Simulation summary

According to DFT (LDA), orthorhombic Ba₃GeS₅ (Pnma) has a unit cell volume of 926.3 Å³ and a number of atoms in the cell of 36.